Computed values

TiPdP (Pnma, no. 62) by r²SCAN => bulk modulus 171 GPa
ZrSnPtSe6 (Cm, no. 8) by rVV10 => bulk modulus 37 GPa